Simulation summary

r²SCAN predicts that SrRh3O6 (C2/m) has a unit cell volume of 276.2 Å³ and a number of formula units Z of 2.
r²SCAN+U+rVV10 predicts that Co5 O7 Te1 (P21, No. 4) has a unit cell volume of 329.4 Å³ and a number of formula units Z of 2.
PBEsol predicts that Ba1 F6 Ti1 (Fm-3m, No. 225) has a unit cell volume (Z = 4) of 700.7 Å³.
r²SCAN predicts that Ge1 Hf1 O4 (I41/amd, No. 141) has a unit cell volume (Z = 4) of 278.4 Å³ and a volume per atom of 11.60 Å³.
r²SCAN gives Ag4 Cu1 Ir3 (P2/m, No. 10) a unit cell volume of 123.9 Å³ and a number of formula units Z of 1.
PBEsol predicts that SrSnZnSb2 (Cmc21) (remark: doubtful: it relaxed to a cell whose proportions differ from the given one's by over 8%) has a unit cell volume of 563.0 Å³, a number of formula units Z of 4 and a volume per atom of 28.15 Å³.
SevenNet-l3i5 (machine-learned potential) predicts that MnCrPt6 (P4/mmm) has a unit cell volume of 121.7 Å³ and a number of formula units Z of 1.
PBE+D3 gives hexagonal Na3P (P63/mmc, No. 194) a unit cell volume (8 atoms) of 179.8 Å³.
PBEsol gives As8 B1 In7 (Pmm2, No. 25) a unit cell volume of 418.3 Å³ and a number of formula units Z of 1.
r²SCAN predicts that Cd1 Hg1 Se2 (P3m1, No. 156) has a unit cell volume of 117.3 Å³ and a number of formula units Z of 1.
MACE-MPA-0 (machine-learned potential) gives Ca2 O3 Sc1 (Immm, No. 71) a unit cell volume of 162.0 Å³ and a number of atoms in the cell of 12.
r²SCAN gives Co1 Zn3 (I4/mmm, No. 139) a unit cell volume (8 atoms) of 101.7 Å³ and a volume per atom of 12.71 Å³.
PBEsol predicts that Al1 In2 N2 P1 (I-4m2, No. 119) has a unit cell volume of 193.8 Å³, a number of atoms in the cell of 12 and a volume per atom of 16.15 Å³.
r²SCAN predicts that Mn2 Pd9 Tl1 (P4/mmm, No. 123) has a unit cell volume (12 atoms) of 185.0 Å³.
LDA gives As1 Pd1 Sr1 (P63/mmc, No. 194) a unit cell volume (Z = 2) of 134.2 Å³ and a volume per atom of 22.36 Å³.
PBEsol predicts that Al1 Na1 Se2 (I-42d, No. 122) has a unit cell volume (16 atoms) of 412.5 Å³.